ZnGa$_2$SiP$_4$ (space group No. 121) / WC / volume of the conventional unit cell (Z = 2): 314.9 Å³
Ti$_4$AlCN$_4$ (space group No. 160) / SCAN / volume of the conventional unit cell (hexagonal axes): 283.5 Å³ / number of formula units Z: 3
LaPdBi (space group No. 216) / HSE06+D3 / volume of the conventional unit cell: 310.7 Å³ / number of atoms in the cell: 12
Ca$_8$Y (space group No. 139) / DFT-r2SCAN / volume of the conventional unit cell (18 atoms): 752.6 Å³ / volume per atom: 41.81 Å³